Computed values

Formula, Method, Remark, Valence-band lineup [eV], Offset between the conduction band minima [eV]
"AlInP2/Ga3InAs4 (ε = −0.6%, cation-first stacking, Si–Si pairs)", VASP (LAK), positive if it keeps its carrier in the second material, 1.15, 0.0791
"Ga3InAs3Sb on Ge at +1% strain, cation first", HSE06 with PBE spin-orbit shift and PBE potential alignment, positive if it keeps its carrier in the second material, 0.456, -0.439
Zn2Cd2S3Te grown cation-first on Ga3InAs3Sb that is strained by −1.5%, VASP (LAK), positive if it keeps its carrier in the second material, 1.32, -0.231
MgZn2CdSe4 grown cation-first on Ga3InAs4 that is strained by +0.4%, HSE06 with PBE spin-orbit shift and PBE potential alignment, positive if it keeps its carrier in the second material, 1.51, -0.0220